Calculated properties

r²SCAN0 gives orthorhombic SrPtO$_3$ (#74) a unit cell volume of 242.7 Å³, a number of atoms in the cell of 20 and a volume per atom of 12.13 Å³.

r²SCAN gives hexagonal Ac$_3$HfAs$_5$ (#189) a unit cell volume (Z = 2) of 479.7 Å³.

PBE gives hexagonal Zr$_5$CuSn$_3$ (#193) a unit cell volume of 383.5 Å³ and a number of formula units Z of 2.

r²SCAN predicts that CrPd2Pt (P4/mmm) has a unit cell volume of 59.16 Å³ and a number of atoms in the cell of 4.

SevenNet-l3i5 (machine-learned potential) gives Pb2GeSiP4 (I-4) (remark: doubtful: it relaxed to a cell whose proportions differ from the given one's by over 8%) a unit cell volume of 391.7 Å³, a number of formula units Z of 2 and a volume per atom of 24.48 Å³.

r²SCAN gives PbAl4Sb4S (R3m) a unit cell volume (hexagonal axes) of 917.6 Å³ and a number of atoms in the cell of 30.

revTPSS predicts that NaCl-type MgSe has a unit cell volume of 164.5 Å³, a number of formula units Z of 4 and a volume per atom of 20.56 Å³.

MACE-MPA-0 (a learned potential that was trained on PBE), at its own relaxed structure and not DFT's gives zinc-blende ZnSe a unit cell volume of 189.9 Å³, a number of formula units Z of 4 and a volume per atom of 23.74 Å³.

PBEsol gives monoclinic Li$_2$AcBSe$_3$S (#8) a unit cell volume (16 atoms) of 326.8 Å³.

PBEsol gives tetragonal La$_2$Lu$_3$Pd$_2$Ag$_2$ (#139) a unit cell volume of 414.2 Å³ and a number of atoms in the cell of 18.

r²SCAN predicts that tetragonal ScSi$_2$NbO$_8$ (#82) has a unit cell volume of 225.8 Å³, a number of atoms in the cell of 24 and a volume per atom of 9.407 Å³.

r²SCAN predicts that MAX-phase Ta$_2$GaC has a unit cell volume (Z = 2) of 113.6 Å³ and a volume per atom of 14.20 Å³.

HSE06 gives monoclinic Ba$_2$TcH$_7$ (#8) a unit cell volume of 283.6 Å³ and a number of formula units Z of 2.

r²SCAN+rVV10 predicts that trigonal Tl$_2$UO$_4$ (#164) has a unit cell volume of 122.8 Å³ and a number of atoms in the cell of 7.

r²SCAN predicts that orthorhombic TaIrSi (#62) has a unit cell volume of 176.0 Å³ and a number of formula units Z of 4.

r²SCAN+D4 predicts that orthorhombic H$_2$S (#57) has a unit cell volume of 346.1 Å³ and a number of formula units Z of 8.